AsTeO5 (space group C2/c) by r²SCAN → convex hull distance ΔE_hull 85 meV per atom, energy of cohesion 3.79 eV per atom, DOS at the Fermi level 0.06 per eV per atom, bare electronic specific heat coefficient γ 1.05 mJ/(mol K²), volumetric mass density 4.60 g/cm³, formation energy E_f calculated with spin–orbit coupling (SOC) -1.011 eV per atom
IrPt₄ (space group R3̄m) by r²SCAN → convex hull distance ΔE_hull 32 meV per atom, energy of cohesion 5.94 eV per atom, DOS at the Fermi level 1.58 per eV per atom, bare electronic specific heat coefficient γ 18.60 mJ/(mol K²), volumetric mass density 21.43 g/cm³, formation energy E_f calculated with spin–orbit coupling (SOC) 0.033 eV per atom
Ag12InAl3 (space group P4/mmm) by r²SCAN → convex hull distance ΔE_hull 39 meV per atom, energy of cohesion 3.00 eV per atom, DOS at the Fermi level 0.28 per eV per atom, bare electronic specific heat coefficient γ 10.6 mJ/(mol K²), volumetric mass density 9.06 g/cm³
MnCuGaAl (space group Pmmm) by r²SCAN → convex hull distance ΔE_hull 18 meV per atom, energy of cohesion 3.61 eV per atom, DOS at the Fermi level 0.34 per eV per atom, bare electronic specific heat coefficient γ 3.16 mJ/(mol K²), volumetric mass density 6.68 g/cm³
LaAgIn₆ (space group P4/mmm) by r²SCAN → convex hull distance ΔE_hull 43 meV per atom, energy of cohesion 2.93 eV per atom, DOS at the Fermi level 0.28 per eV per atom, bare electronic specific heat coefficient γ 5.20 mJ/(mol K²), volumetric mass density 7.37 g/cm³
Nd₅Cu₅O₁₃ (space group P2/m) by r²SCAN → convex hull distance ΔE_hull 51 meV per atom, DOS at the Fermi level 0.12 per eV per atom, bare electronic specific heat coefficient γ 6.4 mJ/(mol K²), volumetric mass density 7.69 g/cm³, total magnetic moment without the 4f contribution 0.00 μB per formula unit
Ti₉Fe₂Ru₁₈B₈ (space group P4/mbm) by r²SCAN → convex hull distance ΔE_hull 2 meV per atom, energy of cohesion 6.40 eV per atom, DOS at the Fermi level 0.28 per eV per atom, bare electronic specific heat coefficient γ 24.1 mJ/(mol K²), volumetric mass density 8.90 g/cm³
Zr₂Ni₄AlSi₃ (space group P4̄m2) by r²SCAN → convex hull distance ΔE_hull 37 meV per atom, energy of cohesion 5.57 eV per atom, DOS at the Fermi level 0.43 per eV per atom, bare electronic specific heat coefficient γ 10.2 mJ/(mol K²), volumetric mass density 6.37 g/cm³
Hf₂CS MAX phase by r²SCAN → convex hull distance ΔE_hull 0.0 meV per atom, energy of cohesion 7.31 eV per atom, DOS at the Fermi level 0.14 per eV per atom, bare electronic specific heat coefficient γ 1.36 mJ/(mol K²), volumetric mass density 11.21 g/cm³, formation energy E_f calculated with spin–orbit coupling (SOC) -1.486 eV per atom
Sc₂Pd₃Cu₂ (space group C2/m) by r²SCAN → convex hull distance ΔE_hull 72 meV per atom, energy of cohesion 4.63 eV per atom, DOS at the Fermi level 0.46 per eV per atom, bare electronic specific heat coefficient γ 7.63 mJ/(mol K²), volumetric mass density 8.25 g/cm³
Rh2IrGa3 (space group P4/mmm) by r²SCAN → convex hull distance ΔE_hull 2 meV per atom, energy of cohesion 5.05 eV per atom, DOS at the Fermi level 0.30 per eV per atom, bare electronic specific heat coefficient γ 4.20 mJ/(mol K²), volumetric mass density 12.31 g/cm³, formation energy E_f calculated with spin–orbit coupling (SOC) -0.620 eV per atom
Sr₃Fe₂OsO₉ (space group P3̄m1) by r2SCAN+U → convex hull distance ΔE_hull 0.0 meV per atom, DOS at the Fermi level 0.30 per eV per atom, bare electronic specific heat coefficient γ 10.8 mJ/(mol K²), volumetric mass density 6.42 g/cm³, formation energy E_f calculated with spin–orbit coupling (SOC) -2.310 eV per atom